First-principles data

Task: estimate the HSEsol result for KMgAs [P6_3/mmc].
Answer: unit cell volume (Z = 2) 172.5 Å³

Task: estimate the DFT (r2SCAN) result for TiNi9Ge2 [P4/mmm].
Answer: volume of the conventional unit cell (12 atoms) 133.7 Å³

Task: estimate the hybrid DFT (HSE06) result for ZrGeO4 (zirconium orthogermanate) [I4_1/a].
Answer: cell volume 249.5 Å³, number of atoms in the cell 24 and volume per atom 10.39 Å³

Q: What does DFT (LDA) give for PbGeTe2 [R3m]?
A: The unit cell volume (hexagonal axes) is 341.6 Å³ and the number of formula units Z is 3.